First-principles data

Formula  Space group  Method  Mixing energy relative to Zr3GeO8 and Hf3GeO8 in the I-42m structure [meV/atom]
HfZr2GeO8  I-42m  AM05  -0.859